Computed values

## CdBr2 on HfSe2
r²SCAN+rVV10 with HSE06 band edges results
electron barrier from the lower sheet into the upper: 1.24 eV